Compound, Symmetry, Theory, Result
cubic Ca3Ir3Si8, #216, DFT (r2SCAN), Ir 5d electron count per atom (filled states) 8.2; centroid of the occupied Ir 5d PDOS (E_F = 0) -3.17 eV; Si 3p electron count per atom (filled states) 2.9; centroid of the occupied Si 3p PDOS (E_F = 0) -3.60 eV
Pd4Cu3In, I4/mmm, DFT (r2SCAN), Pd 4d electron count per atom (filled states) 9.4; centroid of the occupied Pd 4d PDOS (E_F = 0) -2.93 eV; Cu 3d electron count per atom (filled states) 9.8; centroid of the occupied Cu 3d PDOS (E_F = 0) -2.24 eV; In 5s electron count per atom (filled states) 1.2; centroid of the occupied In 5s PDOS (E_F = 0) -6.40 eV
cubic CrRuRhSi, #216, DFT (r2SCAN), Cr 3d electron count per atom (filled states) 4.9; centroid of the occupied Cr 3d PDOS (E_F = 0) -2.38 eV; Ru 4d electron count per atom (filled states) 7.5; centroid of the occupied Ru 4d PDOS (E_F = 0) -3.27 eV; Rh 4d electron count per atom (filled states) 8.3; centroid of the occupied Rh 4d PDOS (E_F = 0) -3.79 eV
monoclinic Sr2GaSn, #11, DFT (r2SCAN), Sn 5p electron count per atom (filled states) 3.6; centroid of the occupied Sn 5p PDOS (E_F = 0) -1.61 eV
BaMg2Ge2, I4/mmm, DFT (r2SCAN), Ba 5p electron count per atom (filled states) 6.0; centroid of the occupied Ba 5p PDOS (E_F = 0) -14.00 eV; Ge 4s electron count per atom (filled states) 1.7; centroid of the occupied Ge 4s PDOS (E_F = 0) -8.59 eV; Ge 4p electron count per atom (filled states) 4.0; centroid of the occupied Ge 4p PDOS (E_F = 0) -2.38 eV
rhombohedral HgNi2TeO6, #146, r2SCAN+U, Hg 5d electron count per atom (filled states) 9.9; centre of gravity of the occupied Hg 5d states with respect to the top of the valence band -4.99 eV; Ni 3d electron count per atom (filled states) 8.2; centre of gravity of the occupied Ni 3d states with respect to the top of the valence band -2.64 eV; Te 5s electron count per atom (filled states) 0.7; centre of gravity of the occupied Te 5s states with respect to the top of the valence band -9.98 eV
hexagonal Ba2Sr3Al5Sn, #187, DFT (r2SCAN), Ba 5p electron count per atom (filled states) 5.9; centroid of the occupied Ba 5p PDOS (E_F = 0) -13.58 eV; Al 3p electron count per atom (filled states) 2.6; centroid of the occupied Al 3p PDOS (E_F = 0) -2.12 eV; Sn 5s electron count per atom (filled states) 1.7; centroid of the occupied Sn 5s PDOS (E_F = 0) -6.48 eV
cubic CuZnGa, #216, DFT (r2SCAN), Ga 4p electron count per atom (filled states) 2.8; centroid of the occupied Ga 4p PDOS (E_F = 0) -3.12 eV
tetragonal Ti8FeAu3, #123, DFT (r2SCAN), Ti 3d electron count per atom (filled states) 2.9; centroid of the occupied Ti 3d PDOS (E_F = 0) -1.40 eV; Fe 3d electron count per atom (filled states) 7.0; centroid of the occupied Fe 3d PDOS (E_F = 0) -1.79 eV; Au 5d electron count per atom (filled states) 9.6; centroid of the occupied Au 5d PDOS (E_F = 0) -5.37 eV
hexagonal Mg3PdAl3Sn2, #189, DFT (r2SCAN), Sn 5p electron count per atom (filled states) 3.6; centroid of the occupied Sn 5p PDOS (E_F = 0) -2.92 eV
orthorhombic VCr2Ge, #40, DFT (r2SCAN), V 3d electron count per atom (filled states) 4.0; centroid of the occupied V 3d PDOS (E_F = 0) -2.02 eV; Cr 3d electron count per atom (filled states) 5.2; centroid of the occupied Cr 3d PDOS (E_F = 0) -2.18 eV; Ge 4s electron count per atom (filled states) 1.3; centroid of the occupied Ge 4s PDOS (E_F = 0) -10.11 eV
Hf9Ni11, I4/m, DFT (r2SCAN), Hf 5d electron count per atom (filled states) 3.2; centroid of the occupied Hf 5d PDOS (E_F = 0) -2.76 eV; Ni 3d electron count per atom (filled states) 8.8; centroid of the occupied Ni 3d PDOS (E_F = 0) -2.36 eV
NiPd2Cu, Fm-3m, DFT (r2SCAN), Ni 3d electron count per atom (filled states) 8.7; centroid of the occupied Ni 3d PDOS (E_F = 0) -1.91 eV; Pd 4d electron count per atom (filled states) 9.4; centroid of the occupied Pd 4d PDOS (E_F = 0) -2.96 eV; Cu 3d electron count per atom (filled states) 9.8; centroid of the occupied Cu 3d PDOS (E_F = 0) -2.25 eV
monoclinic BiGa2O2(AsO4), #15, DFT (r2SCAN), Ga 4p electron count per atom (filled states) 0.8; centre of gravity of the occupied Ga 4p states with respect to the top of the valence band -4.03 eV; As 4s electron count per atom (filled states) 1.4; centre of gravity of the occupied As 4s states with respect to the top of the valence band -7.27 eV; As 4p electron count per atom (filled states) 1.7; centre of gravity of the occupied As 4p states with respect to the top of the valence band -3.99 eV
monoclinic K2Cu2GeS4, #13, DFT (r2SCAN), K 3p electron count per atom (filled states) 6.0; centre of gravity of the occupied K 3p states with respect to the top of the valence band -14.30 eV; Cu 3d electron count per atom (filled states) 9.8; centre of gravity of the occupied Cu 3d states with respect to the top of the valence band -1.52 eV; Ge 4s electron count per atom (filled states) 1.2; centre of gravity of the occupied Ge 4s states with respect to the top of the valence band -10.61 eV
hexagonal LaGaSi, #194, DFT (r2SCAN), Ga 4p electron count per atom (filled states) 2.2; centroid of the occupied Ga 4p PDOS (E_F = 0) -3.61 eV; Si 3p electron count per atom (filled states) 2.8; centroid of the occupied Si 3p PDOS (E_F = 0) -3.51 eV
orthorhombic Ti3Zn, #59, DFT (r2SCAN), Ti 3d electron count per atom (filled states) 3.1; centroid of the occupied Ti 3d PDOS (E_F = 0) -1.13 eV; Zn 3d electron count per atom (filled states) 9.9; centroid of the occupied Zn 3d PDOS (E_F = 0) -6.97 eV
rhombohedral KCu2AsBr6, #148, r2SCAN+rVV10, As 4p electron count per atom (filled states) 2.4; Br 4p electron count per atom (filled states) 5.4; centre of gravity of the occupied Br 4p states with respect to the top of the valence band -3.08 eV
triclinic CuNi2Ge4O12, #2, r2SCAN+U, Ge 4p electron count per atom (filled states) 0.9; centre of gravity of the occupied Ge 4p states with respect to the top of the valence band -4.90 eV; O 2p electron count per atom (filled states) 5.0; centre of gravity of the occupied O 2p states with respect to the top of the valence band -3.23 eV
monoclinic Rb2CdThS4, #10, r2SCAN+rVV10, Rb 4p electron count per atom (filled states) 6.0; centre of gravity of the occupied Rb 4p states with respect to the top of the valence band -10.36 eV; Cd 4d electron count per atom (filled states) 10; centre of gravity of the occupied Cd 4d states with respect to the top of the valence band -7.39 eV; Th 6d electron count per atom (filled states) 2.2; Th 5f electron count per atom (filled states) 0.7
monoclinic TiTa8W2, #12, DFT (r2SCAN), Ti 3d electron count per atom (filled states) 2.8; centroid of the occupied Ti 3d PDOS (E_F = 0) -1.28 eV; Ta 5d electron count per atom (filled states) 4.0; centroid of the occupied Ta 5d PDOS (E_F = 0) -1.85 eV; W 5d electron count per atom (filled states) 5.1; centroid of the occupied W 5d PDOS (E_F = 0) -2.02 eV
hexagonal ZrOsGe, #189, DFT (r2SCAN), Ge 4p electron count per atom (filled states) 3.0; centroid of the occupied Ge 4p PDOS (E_F = 0) -4.03 eV
tetragonal LaOBr, #129, DFT (r2SCAN), Br 4p electron count per atom (filled states) 5.4; centre of gravity of the occupied Br 4p states with respect to the top of the valence band -1.42 eV
monoclinic SrMg3In9, #12, DFT (r2SCAN), In 5s electron count per atom (filled states) 1.4; centroid of the occupied In 5s PDOS (E_F = 0) -5.07 eV; In 5p electron count per atom (filled states) 2.2; centroid of the occupied In 5p PDOS (E_F = 0) -3.18 eV